DFT results

Crystal, Space group, Method, Result
CFKO3Rb2, No. 5, r²SCAN, unit-cell volume (32 atoms) 570.6 Å³
NbNi6Te2, No. 107, r²SCAN, unit-cell volume 266.8 Å³; number of atoms in the cell 18; volume per atom 14.82 Å³